Calculated properties

Formula  Symmetry  Functional  Result
barium zinc iridium oxide Ba2ZnIrO6  Fm-3m, No. 225  r2SCAN  root-mean-square displacement of Ba along one axis at 0 K 0.035 Å; root-mean-square displacement of Zn along one axis at 0 K 0.042 Å; root-mean-square displacement of Ir along one axis at 0 K 0.025 Å; root-mean-square displacement of O along one axis at 0 K 0.059 Å
potassium yttrium fluoride K2YF5  Pnma, No. 62  r2SCAN  root-mean-square displacement of K along one axis at 0 K 0.060 Å; root-mean-square displacement of Y along one axis at 0 K 0.038 Å; root-mean-square displacement of F along one axis at 0 K 0.067 Å
CoLu2O14S2Te2  P-1, No. 2  r²SCAN+U  root-mean-square displacement of Lu along one axis at 0 K 0.032 Å; root-mean-square displacement of Co along one axis at 0 K 0.042 Å; root-mean-square displacement of Te along one axis at 0 K 0.035 Å; root-mean-square displacement of S along one axis at 0 K 0.042 Å; root-mean-square displacement of O along one axis at 0 K 0.061 Å
zirconium nickel phosphide ZrNiP2  P4/nmm, No. 129  r2SCAN  root-mean-square displacement of Zr along one axis at 0 K 0.035 Å; root-mean-square displacement of Ni along one axis at 0 K 0.041 Å; root-mean-square displacement of P along one axis at 0 K 0.047 Å
barium strontium sulfide BaSr2S3  Immm, No. 71  r²SCAN+rVV10  root-mean-square displacement of Ba along one axis at 0 K 0.038 Å; root-mean-square displacement of Sr along one axis at 0 K 0.043 Å; root-mean-square displacement of S along one axis at 0 K 0.055 Å
α-NbO2  -  r2SCAN  root-mean-square displacement of Nb along one axis at 0 K 0.032 Å; root-mean-square displacement of O along one axis at 0 K 0.056 Å
lanthanum yttrium sulfide La3YS6  R-3, No. 148  r²SCAN+rVV10  root-mean-square displacement of La along one axis at 0 K 0.038 Å; root-mean-square displacement of Y along one axis at 0 K 0.041 Å; root-mean-square displacement of S along one axis at 0 K 0.055 Å
P2S6Sn2  Pc, No. 7  r²SCAN+rVV10  root-mean-square displacement of Sn along one axis at 0 K 0.050 Å; root-mean-square displacement of P along one axis at 0 K 0.048 Å; root-mean-square displacement of S along one axis at 0 K 0.058 Å
scheelite-type CaO4Se  -  r2SCAN  root-mean-square displacement of Ca along one axis at 0 K 0.049 Å; root-mean-square displacement of Se along one axis at 0 K 0.035 Å; root-mean-square displacement of O along one axis at 0 K 0.059 Å
L21 Co2FeGe  -  r2SCAN  root-mean-square displacement of Co along one axis at 0 K 0.038 Å; root-mean-square displacement of Fe along one axis at 0 K 0.038 Å; root-mean-square displacement of Ge along one axis at 0 K 0.037 Å
lithium manganese vanadium fluoride LiMnVF6  P321, No. 150  r²SCAN+U  root-mean-square displacement of Li along one axis at 0 K 0.087 Å; root-mean-square displacement of Mn along one axis at 0 K 0.045 Å; root-mean-square displacement of V along one axis at 0 K 0.040 Å; root-mean-square displacement of F along one axis at 0 K 0.063 Å
BaMn3O12P3  Imma, No. 74  r²SCAN+U  root-mean-square displacement of Ba along one axis at 0 K 0.038 Å; root-mean-square displacement of Mn along one axis at 0 K 0.043 Å; root-mean-square displacement of P along one axis at 0 K 0.040 Å; root-mean-square displacement of O along one axis at 0 K 0.058 Å
cesium erbium bromide Cs3Er2Br9  R-3c, No. 167  r²SCAN+rVV10  root-mean-square displacement of Cs along one axis at 0 K 0.054 Å; root-mean-square displacement of Er along one axis at 0 K 0.039 Å; root-mean-square displacement of Br along one axis at 0 K 0.055 Å
ZnScAlS4  Imma  r2SCAN  root-mean-square displacement of Zn along one axis at 0 K 0.047 Å; root-mean-square displacement of Sc along one axis at 0 K 0.047 Å; root-mean-square displacement of Al along one axis at 0 K 0.054 Å; root-mean-square displacement of S along one axis at 0 K 0.049 Å
palladium selenide PdSe2  P21/c, No. 14  r²SCAN+rVV10  root-mean-square displacement of Pd along one axis at 0 K 0.041 Å; root-mean-square displacement of Se along one axis at 0 K 0.042 Å
aluminum chromium oxide Al3CrO6  Pc, No. 7  r²SCAN+U  root-mean-square displacement of Al along one axis at 0 K 0.042 Å; root-mean-square displacement of Cr along one axis at 0 K 0.033 Å; root-mean-square displacement of O along one axis at 0 K 0.048 Å
NiSn(PO4)2  P21/m  r²SCAN+U  root-mean-square displacement of Ni along one axis at 0 K 0.042 Å; root-mean-square displacement of Sn along one axis at 0 K 0.031 Å; root-mean-square displacement of P along one axis at 0 K 0.039 Å; root-mean-square displacement of O along one axis at 0 K 0.055 Å
Ir-Sn compound Ir3Sn7  Im-3m, No. 229  r2SCAN  root-mean-square displacement of Ir along one axis at 0 K 0.029 Å; root-mean-square displacement of Sn along one axis at 0 K 0.035 Å
BaZnP2O7  P-1  r2SCAN  root-mean-square displacement of Ba along one axis at 0 K 0.038 Å; root-mean-square displacement of Zn along one axis at 0 K 0.045 Å; root-mean-square displacement of P along one axis at 0 K 0.042 Å; root-mean-square displacement of O along one axis at 0 K 0.060 Å
terbium sulfide TbS2  P21/c, No. 14  r2SCAN  root-mean-square displacement of Tb along one axis at 0 K 0.034 Å; root-mean-square displacement of S along one axis at 0 K 0.050 Å
PbC4NH5S2  P-1  r²SCAN+rVV10  root-mean-square displacement of N along one axis at 0 K 0.077 Å; root-mean-square displacement of H along one axis at 0 K 0.141 Å; root-mean-square displacement of Pb along one axis at 0 K 0.041 Å; root-mean-square displacement of C along one axis at 0 K 0.063 Å; root-mean-square displacement of S along one axis at 0 K 0.057 Å
CaO6SnTe  P312, No. 149  r2SCAN  root-mean-square displacement of Ca along one axis at 0 K 0.048 Å; root-mean-square displacement of Sn along one axis at 0 K 0.032 Å; root-mean-square displacement of Te along one axis at 0 K 0.029 Å; root-mean-square displacement of O along one axis at 0 K 0.055 Å
chromium vanadium sulfide CrVS4  P-6m2, No. 187  r²SCAN+rVV10  root-mean-square displacement of Cr along one axis at 0 K 0.040 Å; root-mean-square displacement of V along one axis at 0 K 0.040 Å; root-mean-square displacement of S along one axis at 0 K 0.048 Å
yttrium indium sulfide YInS3  P21/m, No. 11  r²SCAN+rVV10  root-mean-square displacement of Y along one axis at 0 K 0.042 Å; root-mean-square displacement of In along one axis at 0 K 0.044 Å; root-mean-square displacement of S along one axis at 0 K 0.056 Å